Simulation summary

## orthorhombic LaNi2Al in Pmmn
DFT-r2SCAN results
ΔE_hull: 7 meV per atom
E_coh per atom: 4.70 eV/atom
DOS at the Fermi level: 0.49 per eV per atom
unrenormalized Sommerfeld coefficient γ_0: 4.60 mJ/(mol K²)
calculated density: 6.36 g/cm^3

## YScAg6 in C2/m
DFT-r2SCAN results
ΔE_hull: 57 meV per atom
E_coh per atom: 3.36 eV/atom
DOS at the Fermi level: 0.47 per eV per atom
unrenormalized Sommerfeld coefficient γ_0: 8.80 mJ/(mol K²)
calculated density: 8.48 g/cm^3

## CeRhZn in Pnma
DFT-r2SCAN results
ΔE_hull: 0.0 meV per atom
E_coh per atom: 4.33 eV/atom
DOS at the Fermi level: 0.91 per eV per atom
unrenormalized Sommerfeld coefficient γ_0: 6.45 mJ/(mol K²)
calculated density: 8.79 g/cm^3

## tetragonal ordered Ba0.5Sr0.5Mg in P4/mmm
DFT-r2SCAN results
ΔE_hull: 39 meV per atom
E_coh per atom: 1.86 eV/atom
DOS at the Fermi level: 0.79 per eV per atom
unrenormalized Sommerfeld coefficient γ_0: 3.74 mJ/(mol K²)
calculated density: 2.89 g/cm^3

## tetragonal ZnGaAl in I4mm
DFT-r2SCAN results
ΔE_hull: 81 meV per atom
E_coh per atom: 2.55 eV/atom
DOS at the Fermi level: 0.33 per eV per atom
unrenormalized Sommerfeld coefficient γ_0: 2.34 mJ/(mol K²)
calculated density: 5.65 g/cm^3

## orthorhombic Ba2ScP2 in Ibam
r2SCAN+rVV10 results
ΔE_hull: 33 meV per atom
E_coh per atom: 4.44 eV/atom
DOS at the Fermi level: 0.69 per eV per atom
unrenormalized Sommerfeld coefficient γ_0: 8.20 mJ/(mol K²)
calculated density: 4.21 g/cm^3

## orthorhombic Mn2Ni5Ge in Pbam
DFT-r2SCAN results
ΔE_hull: 0.0 meV per atom
E_coh per atom: 4.47 eV/atom
DOS at the Fermi level: 0.37 per eV per atom
unrenormalized Sommerfeld coefficient γ_0: 6.96 mJ/(mol K²)
calculated density: 8.50 g/cm^3

## hexagonal ScZnGa in P-6m2
DFT-r2SCAN results
ΔE_hull: 44 meV per atom
E_coh per atom: 3.35 eV/atom
DOS at the Fermi level: 0.56 per eV per atom
unrenormalized Sommerfeld coefficient γ_0: 3.93 mJ/(mol K²)
calculated density: 5.77 g/cm^3

## orthorhombic TiMo2Sn in Ama2
DFT-r2SCAN results
ΔE_hull: 7 meV per atom
E_coh per atom: 4.98 eV/atom
DOS at the Fermi level: 0.40 per eV per atom
unrenormalized Sommerfeld coefficient γ_0: 3.76 mJ/(mol K²)
calculated density: 8.91 g/cm^3
spin-orbit-corrected formation energy per atom: -0.182 eV/atom

## Ba4Pd2Pt in I-42d
DFT-r2SCAN results
ΔE_hull: 36 meV per atom
E_coh per atom: 3.76 eV/atom
DOS at the Fermi level: 0.44 per eV per atom
unrenormalized Sommerfeld coefficient γ_0: 7.28 mJ/(mol K²)
calculated density: 6.84 g/cm^3
spin-orbit-corrected formation energy per atom: -0.586 eV/atom

## Hf4Ru5Sn in P4/mmm
DFT-r2SCAN results
ΔE_hull: 55 meV per atom
E_coh per atom: 6.76 eV/atom
DOS at the Fermi level: 0.13 per eV per atom
unrenormalized Sommerfeld coefficient γ_0: 3.1 mJ/(mol K²)
calculated density: 13.26 g/cm^3
spin-orbit-corrected formation energy per atom: -0.744 eV/atom

## CeS2 in Pnma
DFT-r2SCAN results
ΔE_hull: 7 meV per atom
E_coh per atom: 5.35 eV/atom
DOS at the Fermi level: 0.04 per eV per atom
unrenormalized Sommerfeld coefficient γ_0: 0.24 mJ/(mol K²)
calculated density: 5.02 g/cm^3
experiment: density 4.9 g/cm³ (orthorhombic); CeS2 (phase not stated): cohesive energy 385.25 kcal/mol, or 5.5687 eV per atom

## tetragonal Ta2CrFe in P4/mmm
DFT-r2SCAN results
ΔE_hull: 56 meV per atom
E_coh per atom: 6.01 eV/atom
DOS at the Fermi level: 0.69 per eV per atom
unrenormalized Sommerfeld coefficient γ_0: 6.52 mJ/(mol K²)
calculated density: 13.6 g/cm^3
spin-orbit-corrected formation energy per atom: -0.008 eV/atom

## cubic BaSrMgAl in F-43m
DFT-r2SCAN results
ΔE_hull: 103 meV per atom
E_coh per atom: 2.36 eV/atom
DOS at the Fermi level: 0.93 per eV per atom
unrenormalized Sommerfeld coefficient γ_0: 8.80 mJ/(mol K²)
calculated density: 3.20 g/cm^3

## rhombohedral Ti2Cr3Fe in R-3m
DFT-r2SCAN results
ΔE_hull: 137 meV per atom
E_coh per atom: 4.02 eV/atom
DOS at the Fermi level: 0.58 per eV per atom
unrenormalized Sommerfeld coefficient γ_0: 8.16 mJ/(mol K²)
calculated density: 6.37 g/cm^3

## trigonal CaMgCu2P2 in P-3m1
DFT-r2SCAN results
ΔE_hull: 31 meV per atom
E_coh per atom: 3.81 eV/atom
DOS at the Fermi level: 0.05 per eV per atom
unrenormalized Sommerfeld coefficient γ_0: 0.72 mJ/(mol K²)
calculated density: 4.20 g/cm^3

## tetragonal SrPdPtIn2 in P4/nmm
DFT-r2SCAN results
ΔE_hull: 12 meV per atom
E_coh per atom: 4.04 eV/atom
DOS at the Fermi level: 0.48 per eV per atom
unrenormalized Sommerfeld coefficient γ_0: 5.60 mJ/(mol K²)
calculated density: 8.78 g/cm^3
spin-orbit-corrected formation energy per atom: -0.752 eV/atom

## triclinic Pd13P2 in P-1
DFT-r2SCAN results
ΔE_hull: 41 meV per atom
E_coh per atom: 4.27 eV/atom
DOS at the Fermi level: 0.43 per eV per atom
unrenormalized Sommerfeld coefficient γ_0: 15.3 mJ/(mol K²)
calculated density: 10.55 g/cm^3

## monoclinic Rh3Sn4 in C2/m
DFT-r2SCAN results
ΔE_hull: 46 meV per atom
E_coh per atom: 4.61 eV/atom
DOS at the Fermi level: 0.45 per eV per atom
unrenormalized Sommerfeld coefficient γ_0: 7.42 mJ/(mol K²)
calculated density: 9.31 g/cm^3
spin-orbit-corrected formation energy per atom: -0.407 eV/atom

## rhombohedral Ba2Pd6SiB in R-3m
DFT-r2SCAN results
ΔE_hull: 50 meV per atom
E_coh per atom: 4.54 eV/atom
DOS at the Fermi level: 0.54 per eV per atom
unrenormalized Sommerfeld coefficient γ_0: 12.7 mJ/(mol K²)
calculated density: 8.28 g/cm^3

## monoclinic Zn2Ga4Sn in C2/m
DFT-r2SCAN results
ΔE_hull: 129 meV per atom
E_coh per atom: 2.38 eV/atom
DOS at the Fermi level: 0.30 per eV per atom
unrenormalized Sommerfeld coefficient γ_0: 4.97 mJ/(mol K²)
calculated density: 6.79 g/cm^3
spin-orbit-corrected formation energy per atom: 0.130 eV/atom

## tetragonal HfCu in P4mm
DFT-r2SCAN results
ΔE_hull: 44 meV per atom
E_coh per atom: 5.26 eV/atom
DOS at the Fermi level: 0.58 per eV per atom
unrenormalized Sommerfeld coefficient γ_0: 2.74 mJ/(mol K²)
calculated density: 12.01 g/cm^3
spin-orbit-corrected formation energy per atom: -0.136 eV/atom

## monoclinic Ca2AgZnN in P2_1/m
DFT-r2SCAN results
ΔE_hull: 50 meV per atom
E_coh per atom: 3.21 eV/atom
DOS at the Fermi level: 0.33 per eV per atom
unrenormalized Sommerfeld coefficient γ_0: 3.85 mJ/(mol K²)
calculated density: 4.50 g/cm^3

## tetragonal ordered LiAg2In0.5Ga0.5 in P4/mmm
DFT-r2SCAN results
ΔE_hull: 0.0 meV per atom
E_coh per atom: 2.69 eV/atom
DOS at the Fermi level: 0.27 per eV per atom
unrenormalized Sommerfeld coefficient γ_0: 2.56 mJ/(mol K²)
calculated density: 7.83 g/cm^3

## tetragonal Sc5Pt4Cu in P4/mmm
DFT-r2SCAN results
ΔE_hull: 27 meV per atom
E_coh per atom: 5.78 eV/atom
DOS at the Fermi level: 0.54 per eV per atom
unrenormalized Sommerfeld coefficient γ_0: 12.7 mJ/(mol K²)
calculated density: 10.11 g/cm^3
spin-orbit-corrected formation energy per atom: -1.090 eV/atom

## monoclinic Cr3MoSe8 in Pm
r2SCAN+rVV10 results
ΔE_hull: 129 meV per atom
E_coh per atom: 3.82 eV/atom
DOS at the Fermi level: 0.10 per eV per atom
unrenormalized Sommerfeld coefficient γ_0: 3.0 mJ/(mol K²)
calculated density: 6.04 g/cm^3

## Mg2NiIrO6 in P21/c
r2SCAN+U results
ΔE_hull: 61 meV per atom
DOS at the Fermi level: 0.01 per eV per atom
unrenormalized Sommerfeld coefficient γ_0: 0.2 mJ/(mol K²)
calculated density: 6.61 g/cm^3
spin-orbit-corrected formation energy per atom: -1.778 eV/atom

## MgFe6Ge6 in P6/mmm
DFT-r2SCAN results
ΔE_hull: 25 meV per atom
E_coh per atom: 4.14 eV/atom
DOS at the Fermi level: 0.25 per eV per atom
unrenormalized Sommerfeld coefficient γ_0: 7.5 mJ/(mol K²)
calculated density: 7.34 g/cm^3
experiment: density 7.3 g/cm³

## CrAg8 in I4/mmm
DFT-r2SCAN results
ΔE_hull: 74 meV per atom
E_coh per atom: 2.86 eV/atom
DOS at the Fermi level: 0.26 per eV per atom
unrenormalized Sommerfeld coefficient γ_0: 5.58 mJ/(mol K²)
calculated density: 9.80 g/cm^3

## monoclinic Y2CoGa3 in Cm
DFT-r2SCAN results
ΔE_hull: 58 meV per atom
E_coh per atom: 4.16 eV/atom
DOS at the Fermi level: 0.44 per eV per atom
unrenormalized Sommerfeld coefficient γ_0: 6.24 mJ/(mol K²)
calculated density: 6.33 g/cm^3

## rhombohedral TiBe3 in R-3m
DFT-r2SCAN results
ΔE_hull: 0.0 meV per atom
E_coh per atom: 4.26 eV/atom
DOS at the Fermi level: 0.32 per eV per atom
unrenormalized Sommerfeld coefficient γ_0: 3.08 mJ/(mol K²)
calculated density: 3.04 g/cm^3
experiment: density 3.008 g/cm³ (X-ray density)

## HfCo2SiB in I4mm
DFT-r2SCAN results
ΔE_hull: 68 meV per atom
E_coh per atom: 5.96 eV/atom
DOS at the Fermi level: 0.46 per eV per atom
unrenormalized Sommerfeld coefficient γ_0: 5.45 mJ/(mol K²)
calculated density: 9.68 g/cm^3
spin-orbit-corrected formation energy per atom: -0.626 eV/atom